Computed values

| Crystal | Symmetry | Case | Functional | Remark | Thermopower at 900 K for a doping level of 1e+18 cm⁻³ [μV K⁻¹] | Thermopower at 900 K for a doping level of 1e+19 cm⁻³ [μV K⁻¹] | Thermopower at 900 K for a doping level of 1e+20 cm⁻³ [μV K⁻¹] | Thermopower at 900 K for a doping level of 1e+21 cm⁻³ [μV K⁻¹] |
|---|---|---|---|---|---|---|---|---|
| monoclinic rubidium scandium telluride (RbSc₅Te₈) | C2/m | negative charge carriers (e⁻) | r2SCAN with spin–orbit coupling | The undoped crystal's own electrons and holes change the coefficient by 10 μV/K or more up to 10¹⁹ per cm³ at 600 K and up to 10²⁰ at 900 K, and the second set's often at heavier doping and lower temperature too. Those values, of which some even have their sign reversed, hang on the gap, and on giving electrons and holes the same relaxation time. r2SCAN usually makes a gap too narrow. HSE06 gives these bands a gap of 0.71 eV | 87 | -17 | -273 | -117 |